compound, symmetry, functional, result
RbH₈InN₄, #85, PET-MAD-S 1.6+D3(BJ) (machine-learned potential), conventional cell volume 320.9 Å³; number of formula units Z 2; volume per atom 11.46 Å³
TaNb3As2Bi2, Cm, PET-OMat-S (machine-learned potential), volume of the conventional unit cell 329.0 Å³; number of formula units Z 2; volume per atom 20.56 Å³
Ga₂In₃BSb₆, #156, rMS-RPBEl, unit-cell volume 369.0 Å³; number of atoms in the cell 12
ReHgO₄, #14, r2SCAN+rVV10, cell volume (Z = 4) 392.9 Å³
Lu₂MgC₂, #164, rSCAN, cell volume 75.24 Å³; number of atoms in the cell 5
Cu₅Ni, #12, EAM (force field), cell volume 140.2 Å³; number of atoms in the cell 12; volume per atom 11.68 Å³
SnPt₂Si, #31, PBEsol, cell volume V 136.0 Å³; number of formula units Z 2; volume per atom 17.01 Å³
CuAl, #156, r2SCAN, cell volume V 54.01 Å³; number of formula units Z 2
Nb, Fm-3m, PBEsol, cell volume (4 atoms) 72.39 Å³
PbSiGe₂, #156, PET-OMAD-S (machine-learned potential), cell volume V 104.5 Å³; number of formula units Z 1
rutile VO2, P42/mnm, r2SCAN+U, conventional cell volume (Z = 2) 59.28 Å³
HfAl₁₈Zn₁₀MgO₄₀, #12, r2SCAN, unit cell volume (140 atoms) 1354 Å³